DFT results

With r2SCAN, we obtain for Mg14FeZn (space group Amm2) a hull distance of 89 meV per atom, a cohesive energy of the solid of 1.81 eV atom⁻¹, a density of states at the Fermi energy of 0.40 per eV per atom, a band value of the electronic specific heat coefficient of 15.2 mJ/(mol K²) and a crystallographic density Dx of 2.28 g/cm³.
With r2SCAN, we obtain for ZrZnAl2 (space group P4/mmm) a hull distance of 0.0 meV per atom, a cohesive energy of the solid of 4.10 eV atom⁻¹, a density of states at the Fermi energy of 0.23 per eV per atom, a band value of the electronic specific heat coefficient of 2.20 mJ/(mol K²) and a crystallographic density Dx of 5.23 g/cm³.
With r2SCAN+rVV10, we obtain for Sr4GaBi4 (space group P4_2/nmc) a hull distance of 31 meV per atom, a cohesive energy of the solid of 3.23 eV atom⁻¹, a density of states at the Fermi energy of 0.44 per eV per atom, a band value of the electronic specific heat coefficient of 9.36 mJ/(mol K²), a crystallographic density Dx of 6.41 g/cm³ and a SOC-corrected formation energy of -0.917 eV atom⁻¹.
With r2SCAN, we obtain for Rh6IrGa (space group P4/mmm) a hull distance of 10 meV per atom, a cohesive energy of the solid of 5.51 eV atom⁻¹, a density of states at the Fermi energy of 0.78 per eV per atom, a band value of the electronic specific heat coefficient of 14.72 mJ/(mol K²), a crystallographic density Dx of 13.22 g/cm³ and a SOC-corrected formation energy of -0.187 eV atom⁻¹.
Calculations on K3Cu2FeF9 (space group P-3m1) with r2SCAN+U yield a hull distance of 34 meV per atom, a density of states at the Fermi energy of 0.51 per eV per atom, a band value of the electronic specific heat coefficient of 18.0 mJ/(mol K²) and a crystallographic density Dx of 3.91 g/cm³.
Calculations on Sc4Ag3 (space group I4/mmm) with r2SCAN yield a hull distance of 47 meV per atom, a cohesive energy of the solid of 3.72 eV atom⁻¹, a density of states at the Fermi energy of 0.58 per eV per atom, a band value of the electronic specific heat coefficient of 9.59 mJ/(mol K²) and a crystallographic density Dx of 5.74 g/cm³.
Calculations on CaLaNi4Ge2 (space group P-6m2) with r2SCAN yield a hull distance of 25 meV per atom, a cohesive energy of the solid of 4.55 eV atom⁻¹, a density of states at the Fermi energy of 0.58 per eV per atom, a band value of the electronic specific heat coefficient of 10.88 mJ/(mol K²) and a crystallographic density Dx of 6.55 g/cm³.
With r2SCAN, we obtain for Ni2Rh7Ir2 (space group P-1) a hull distance of 32 meV per atom, a cohesive energy of the solid of 5.59 eV atom⁻¹, a density of states at the Fermi energy of 1.23 per eV per atom, a band value of the electronic specific heat coefficient of 31.8 mJ/(mol K²), a crystallographic density Dx of 13.84 g/cm³ and a SOC-corrected formation energy of 0.009 eV atom⁻¹.
Calculations on La4BiSb2P (space group P2/m) with r2SCAN+rVV10 yield a hull distance of 45 meV per atom, a cohesive energy of the solid of 5.07 eV atom⁻¹, a density of states at the Fermi energy of 0.07 per eV per atom, a band value of the electronic specific heat coefficient of 1.28 mJ/(mol K²), a crystallographic density Dx of 6.47 g/cm³ and a SOC-corrected formation energy of -1.499 eV atom⁻¹.
With r2SCAN, we obtain for Sr3CaSn16 (space group Imm2) a hull distance of 69 meV per atom, a cohesive energy of the solid of 3.27 eV atom⁻¹, a density of states at the Fermi energy of 0.52 per eV per atom, a band value of the electronic specific heat coefficient of 24.4 mJ/(mol K²), a crystallographic density Dx of 6.39 g/cm³ and a SOC-corrected formation energy of -0.285 eV atom⁻¹.
Calculations on LaCuP2 (space group P4/nmm) with r2SCAN yield a hull distance of 41 meV per atom, a cohesive energy of the solid of 4.64 eV atom⁻¹, a density of states at the Fermi energy of 0.25 per eV per atom, a band value of the electronic specific heat coefficient of 2.32 mJ/(mol K²) and a crystallographic density Dx of 5.78 g/cm³.
Calculations on TiCrMn (space group Imma) with r2SCAN yield a hull distance of 68 meV per atom, a cohesive energy of the solid of 3.81 eV atom⁻¹, a density of states at the Fermi energy of 0.55 per eV per atom, a band value of the electronic specific heat coefficient of 3.90 mJ/(mol K²) and a crystallographic density Dx of 6.42 g/cm³.
Calculations on Ho6MnBi2 (space group P-62m) with r2SCAN+rVV10 yield a hull distance of 0.0 meV per atom, a density of states at the Fermi energy of 0.35 per eV per atom, a band value of the electronic specific heat coefficient of 7.38 mJ/(mol K²), a crystallographic density Dx of 9.74 g/cm³, a M_tot (excl. 4f) of 1.1 μB per formula unit and a SOC-corrected formation energy of -0.557 eV atom⁻¹.
With r2SCAN, we obtain for Nb2Rh3Ir3 (space group Pmmm) a hull distance of 3 meV per atom, a cohesive energy of the solid of 6.95 eV atom⁻¹, a density of states at the Fermi energy of 0.39 per eV per atom, a band value of the electronic specific heat coefficient of 7.36 mJ/(mol K²), a crystallographic density Dx of 15.19 g/cm³ and a SOC-corrected formation energy of -0.629 eV atom⁻¹.
Calculations on Ra3Am2MoO9 (space group P-3m1) with r2SCAN yield a hull distance of 14 meV per atom, a cohesive energy of the solid of 5.56 eV atom⁻¹, a density of states at the Fermi energy of 0.31 per eV per atom, a band value of the electronic specific heat coefficient of 10.9 mJ/(mol K²), a crystallographic density Dx of 9.41 g/cm³ and a SOC-corrected formation energy of -2.913 eV atom⁻¹.
Calculations on TmCuAs2 (space group P4/nmm) with r2SCAN yield a hull distance of 0.0 meV per atom, a density of states at the Fermi energy of 0.19 per eV per atom, a band value of the electronic specific heat coefficient of 1.80 mJ/(mol K²) and a crystallographic density Dx of 8.78 g/cm³.
With r2SCAN+rVV10, we obtain for SrLa2InN (space group P4/mmm) a hull distance of 23 meV per atom, a cohesive energy of the solid of 4.52 eV atom⁻¹, a density of states at the Fermi energy of 0.47 per eV per atom, a band value of the electronic specific heat coefficient of 5.55 mJ/(mol K²) and a crystallographic density Dx of 6.00 g/cm³.
With r2SCAN, we obtain for MgZr2Pt9 (space group P4/mmm) a hull distance of 0.0 meV per atom, a cohesive energy of the solid of 6.33 eV atom⁻¹, a density of states at the Fermi energy of 0.54 per eV per atom, a band value of the electronic specific heat coefficient of 15.1 mJ/(mol K²), a crystallographic density Dx of 17.09 g/cm³ and a SOC-corrected formation energy of -0.947 eV atom⁻¹.
With r2SCAN, we obtain for Y2CoRu (space group Fm-3m) a hull distance of 69 meV per atom, a cohesive energy of the solid of 5.01 eV atom⁻¹, a density of states at the Fermi energy of 0.58 per eV per atom, a band value of the electronic specific heat coefficient of 5.48 mJ/(mol K²) and a crystallographic density Dx of 7.12 g/cm³.
Calculations on ScPt5Al (space group P4/mmm) with r2SCAN yield a hull distance of 72 meV per atom, a cohesive energy of the solid of 6.10 eV atom⁻¹, a density of states at the Fermi energy of 0.58 per eV per atom, a band value of the electronic specific heat coefficient of 9.66 mJ/(mol K²), a crystallographic density Dx of 15.51 g/cm³ and a SOC-corrected formation energy of -0.914 eV atom⁻¹.
With r2SCAN, we obtain for ZrSn2 (space group P6_222) a hull distance of 7 meV per atom, a cohesive energy of the solid of 4.50 eV atom⁻¹, a density of states at the Fermi energy of 0.43 per eV per atom, a band value of the electronic specific heat coefficient of 3.03 mJ/(mol K²), a crystallographic density Dx of 8.00 g/cm³ and a SOC-corrected formation energy of -0.427 eV atom⁻¹.
With r2SCAN, we obtain for W2NiRu (space group P4/mmm) a hull distance of 70 meV per atom, a cohesive energy of the solid of 6.69 eV atom⁻¹, a density of states at the Fermi energy of 0.56 per eV per atom, a band value of the electronic specific heat coefficient of 5.28 mJ/(mol K²), a crystallographic density Dx of 15.77 g/cm³ and a SOC-corrected formation energy of 0.042 eV atom⁻¹.
With r2SCAN, we obtain for WRu2Be (space group Fm-3m) a hull distance of 0.0 meV per atom, a cohesive energy of the solid of 6.33 eV atom⁻¹, a density of states at the Fermi energy of 0.10 per eV per atom, a band value of the electronic specific heat coefficient of 0.96 mJ/(mol K²), a crystallographic density Dx of 12.49 g/cm³ and a SOC-corrected formation energy of -0.237 eV atom⁻¹.
With r2SCAN, we obtain for Ti12Al3Si (space group Pmmm) a hull distance of 72 meV per atom, a cohesive energy of the solid of 4.76 eV atom⁻¹, a density of states at the Fermi energy of 1.02 per eV per atom, a band value of the electronic specific heat coefficient of 38.4 mJ/(mol K²) and a crystallographic density Dx of 4.30 g/cm³.
With r2SCAN, we obtain for Ca2Ag9Zn3 (space group C222) a hull distance of 19 meV per atom, a cohesive energy of the solid of 2.62 eV atom⁻¹, a density of states at the Fermi energy of 0.35 per eV per atom, a band value of the electronic specific heat coefficient of 11.5 mJ/(mol K²) and a crystallographic density Dx of 7.93 g/cm³.
With r2SCAN, we obtain for SrIrSn2Ge (space group I4mm) a hull distance of 9 meV per atom, a cohesive energy of the solid of 4.41 eV atom⁻¹, a density of states at the Fermi energy of 0.38 per eV per atom, a band value of the electronic specific heat coefficient of 4.50 mJ/(mol K²), a crystallographic density Dx of 8.20 g/cm³ and a SOC-corrected formation energy of -0.534 eV atom⁻¹.
Calculations on Hf12In3Bi (space group P4/mmm) with r2SCAN yield a hull distance of 30 meV per atom, a cohesive energy of the solid of 5.51 eV atom⁻¹, a density of states at the Fermi energy of 0.62 per eV per atom, a band value of the electronic specific heat coefficient of 23.5 mJ/(mol K²), a crystallographic density Dx of 12.88 g/cm³ and a SOC-corrected formation energy of -0.140 eV atom⁻¹.
Calculations on Ti6Rh7Al16 (space group Fm-3m) with r2SCAN yield a hull distance of 19 meV per atom, a cohesive energy of the solid of 5.07 eV atom⁻¹, a density of states at the Fermi energy of 0.54 per eV per atom, a band value of the electronic specific heat coefficient of 37.1 mJ/(mol K²) and a crystallographic density Dx of 5.47 g/cm³.
Calculations on LaFeGeN (space group P4/nmm) with r2SCAN yield a hull distance of 0.0 meV per atom, a cohesive energy of the solid of 5.14 eV atom⁻¹, a density of states at the Fermi energy of 0.33 per eV per atom, a band value of the electronic specific heat coefficient of 3.08 mJ/(mol K²) and a crystallographic density Dx of 7.12 g/cm³.
Calculations on TaRhGe (space group Pnma) with r2SCAN yield a hull distance of 27 meV per atom, a cohesive energy of the solid of 6.35 eV atom⁻¹, a density of states at the Fermi energy of 0.17 per eV per atom, a band value of the electronic specific heat coefficient of 1.20 mJ/(mol K²), a crystallographic density Dx of 12.95 g/cm³ and a SOC-corrected formation energy of -0.587 eV atom⁻¹.
Calculations on BaSrZnGa (space group F-43m) with r2SCAN yield a hull distance of 78 meV per atom, a cohesive energy of the solid of 2.31 eV atom⁻¹, a density of states at the Fermi energy of 0.89 per eV per atom, a band value of the electronic specific heat coefficient of 8.36 mJ/(mol K²) and a crystallographic density Dx of 4.73 g/cm³.
Calculations on Pd9GaSn2 (space group I4mm) with r2SCAN yield a hull distance of 25 meV per atom, a cohesive energy of the solid of 4.33 eV atom⁻¹, a density of states at the Fermi energy of 0.38 per eV per atom, a band value of the electronic specific heat coefficient of 10.7 mJ/(mol K²), a crystallographic density Dx of 11.24 g/cm³ and a SOC-corrected formation energy of -0.473 eV atom⁻¹.